First-principles data

Task: estimate the r²SCAN result for La5AgAu4 (space group P4/mmm).
Answer: formation energy relative to the convex hull 51 meV/atom, E_coh 4.35 eV/atom, density of states at the Fermi level 0.78 per eV per atom, band-structure Sommerfeld coefficient γ_band 18.3 mJ/(mol K²), density ρ 9.76 g/cc and formation enthalpy with spin-orbit coupling -0.739 eV/atom

Q: What does r²SCAN give for Ti6BSb2 (space group P-62m)?
A: The formation energy relative to the convex hull is 0.0 meV/atom, the E_coh is 4.98 eV/atom, the density of states at the Fermi level is 0.38 per eV per atom, the band-structure Sommerfeld coefficient γ_band is 8.10 mJ/(mol K²), the density ρ is 6.00 g/cc and the formation enthalpy with spin-orbit coupling is -0.600 eV/atom.

Q: What does r2SCAN, quasi-harmonic to first order, at constant pressure, with the electrons' part, if any give for Ti3GeN2 (space group P63/mmc)?
A: The r2SCAN-calculated heat capacity Cp at room temperature is 123.0 J/(mol K).

Q: What does PBEsol+DMFT give for NbCo2Pt (space group P4/mmm)?
A: The electronic heat capacity coefficient is 17.516 mJ/(mol K²).

Q: What does PET-OMAD-S (machine-learned potential) give for antiperovskite Mg3NSb?
A: The mean linear expansion coefficient α at room temperature is 13.62 ppm/°C, the mean Gruneisen parameter ⟨γ⟩ (300 K) is 1.525, the C_p at room temperature is 110.60 J/(mol K) and the entropy at 298.15 K is 127.00 J/(mol K).

Q: What does r2SCAN+rVV10 give for K3LiU2Te6 (space group C2/m, #12)?
A: The formation energy relative to the convex hull is 8 meV/atom, the E_coh is 3.81 eV/atom, the density of states at the Fermi level is 0.21 per eV per atom, the band-structure Sommerfeld coefficient γ_band is 6.1 mJ/(mol K²), the density ρ is 5.38 g/cc and the formation enthalpy with spin-orbit coupling is -1.207 eV/atom.

Task: estimate the r²SCAN result for CuAl2AsSe2 (space group I-4m2, #119).
Answer: average atomic volume at room temperature 22.22 Å^3/atom, density at room temperature 4.36 g/cc, B_static 73 GPa, inverse compressibility at 0 K 72 GPa, inverse compressibility at room temperature 71 GPa and isobaric heat capacity at room temperature 136.8 J/(mol K)

Q: What does GGA-PBEsol give for Pt2SO (space group Fmmm, #69)?
A: The mean linear expansion coefficient α at room temperature is 4.626 ppm/°C, the mean Gruneisen parameter ⟨γ⟩ (300 K) is 0.892, the C_p at room temperature is 83.92 J/(mol K) and the entropy at 298.15 K is 105.80 J/(mol K).

Q: What does a learned potential, harmonic, on a structure that the potential relaxed and DFT didn't give for trirutile Ta2VO6?
A: The first phononic band gap edge ratio from a machine-learned interatomic potential (upper/lower, 1 when there is no gap) is 1, the ZPE (MLIP) is 69.3 meV/atom and the S_vib (298 K, MLIP) is 171.0 J/(mol K).

Q: What does PBEsol+DMFT give for Ti2O (space group Cmcm)?
A: The electronic heat capacity coefficient is 3.630 mJ/(mol K²).

Task: estimate the PBEsol+DMFT result for LiAgCu4Ga2S8 (space group Amm2, #38).
Answer: electronic heat capacity coefficient 24.27 mJ/(mol K²)

Q: What does r²SCAN give for rock-salt CaO (space group Fm-3m)?
A: The phonon entropy at 50 K is 0.8 J/(mol K), the phonon entropy at 100 K is 6.6 J/(mol K), the phonon entropy at 200 K is 24.2 J/(mol K), the phonon entropy at 298 K is 39.6 J/(mol K), the phonon entropy at 600 K is 71.2 J/(mol K) and the phonon entropy at 1000 K is 96.0 J/(mol K).
Experimentally, it has a standard entropy of 38.1 J/(mol K) (lime, 298.15 K).